Simulation summary

| crystal | space group | method | remark | result |
|---|---|---|---|---|
| ZrVO4 | I41/a, tetragonal | r2SCAN+U | the magnetic order is undecided | maximum magnetic moment on an individual atom 0.76 Bohr magnetons; saturation magnetization 0.18 T; energetic preference for ferromagnetism over the lowest-lying alternative ordering 1 meV per magnetic atom |
| NiCu | P-6m2 | r2SCAN | the magnetic order is undecided | maximum magnetic moment on an individual atom 0.44 Bohr magnetons; saturation magnetization 0.00 T; absolute spin polarisation at the Fermi level 0.00 %; energetic preference for ferromagnetism over the lowest-lying alternative ordering -4 meV per magnetic atom |
| LiMg2CoFeS5 | P1, triclinic | r2SCAN | - | maximum magnetic moment on an individual atom 3.59 Bohr magnetons; saturation magnetization 0.11 T; energetic preference for ferromagnetism over the lowest-lying alternative ordering -164 meV per magnetic atom |
| YFeN2 | Pnma, orthorhombic | r2SCAN | - | maximum magnetic moment on an individual atom 3.08 Bohr magnetons; saturation magnetization 0.00 T; energetic preference for ferromagnetism over the lowest-lying alternative ordering -352.1 meV per magnetic atom |
| Ti3Pd2 | P4/mmm, tetragonal | r2SCAN | the magnetic order is undecided | maximum magnetic moment on an individual atom 0.68 Bohr magnetons; saturation magnetization 0.08 T; absolute spin polarisation at the Fermi level 2 %; energetic preference for ferromagnetism over the lowest-lying alternative ordering -7 meV per magnetic atom |
| Co6InN3 | Cm | r2SCAN | the magnetic order is undecided | maximum magnetic moment on an individual atom 1.55 Bohr magnetons; saturation magnetization 0.03 T; absolute spin polarisation at the Fermi level 39 % |
| Y18MnMo5O36 | P-3 | r2SCAN+U | the magnetic order is undecided | maximum magnetic moment on an individual atom 4.31 Bohr magnetons; saturation magnetization 0.10 T; energetic preference for ferromagnetism over the lowest-lying alternative ordering -1 meV per magnetic atom |
| Ni2SnRuO6 | C2, monoclinic | r2SCAN+U+rVV10 | - | maximum magnetic moment on an individual atom 1.68 Bohr magnetons; saturation magnetization 0.00 T; energetic preference for ferromagnetism over the lowest-lying alternative ordering -45 meV per magnetic atom |
| BiTiSiO5 | P-1, triclinic | r2SCAN+U+rVV10 | - | maximum magnetic moment on an individual atom 0.68 Bohr magnetons; saturation magnetization 0.00 T; energetic preference for ferromagnetism over the lowest-lying alternative ordering -2 meV per magnetic atom |
| Sr11LaFe6Mo6O36 | P1 | r2SCAN+U | - | maximum magnetic moment on an individual atom 3.95 Bohr magnetons; saturation magnetization 0.36 T |
| Mg7AlTi16O32 | P-43m, cubic | r2SCAN | - | maximum magnetic moment on an individual atom 0.63 Bohr magnetons; saturation magnetization 0.02 T |
| elpasolite Cs2KCrF6 | - | r2SCAN | the magnetic order is undecided | maximum magnetic moment on an individual atom 2.40 Bohr magnetons; saturation magnetization 0.19 T; energetic preference for ferromagnetism over the lowest-lying alternative ordering 0.0 meV per magnetic atom |